r2SCAN+rVV10 run on BaCaSi (space group P4/nmm) finished: cell volume V = 199.9 Å³, number of formula units Z = 2, volume per atom = 33.31 Å³
r2SCAN+SOC run on AuTa5 (space group Cmmm) finished: volume of the unit cell = 212.3 Å³, number of atoms in the cell = 12
r2SCAN run on Al6Cu5Pd (space group Cmmm) finished: unit cell volume = 315.1 Å³, number of atoms in the cell = 24
LDA run on tantalum diphosphide (space group C2/m) finished: unit cell volume (12 atoms) = 183.6 Å³, volume per atom = 15.30 Å³